DFT results

monoclinic YCd₄O(BO₃)₃ in Cm, p-type conduction; HSE06 + SOC; highest power factor normalised by the relaxation time at 300 K: 9.4 ×10¹⁰ W/(m K² s); highest power factor normalised by the relaxation time at 600 K: 14 ×10¹⁰ W/(m K² s); highest power factor normalised by the relaxation time at 900 K: 16 ×10¹⁰ W/(m K² s)
orthorhombic SrThBr₆ in Pmma, free carriers (electrons); HSE06 + SOC; highest power factor normalised by the relaxation time at 600 K: 3.8 ×10¹⁰ W/(m K² s); highest power factor normalised by the relaxation time at 900 K: 3.8 ×10¹⁰ W/(m K² s)
tetragonal AgZnVO₄ in I4̄, p-type conduction; HSE06 + SOC (remark: The holes are so heavy that they may hop rather than move in bands, which the calculation assumes); highest power factor normalised by the relaxation time at 300 K: 24 ×10¹⁰ W/(m K² s); highest power factor normalised by the relaxation time at 600 K: 30 ×10¹⁰ W/(m K² s); highest power factor normalised by the relaxation time at 900 K: 31 ×10¹⁰ W/(m K² s)
tetragonal Mg₄Te₃Se in P4̄m2, free carriers (electrons); HSE06 + SOC; highest power factor normalised by the relaxation time at 300 K: 1.9 ×10¹⁰ W/(m K² s); highest power factor normalised by the relaxation time at 600 K: 5.9 ×10¹⁰ W/(m K² s); highest power factor normalised by the relaxation time at 900 K: 14 ×10¹⁰ W/(m K² s)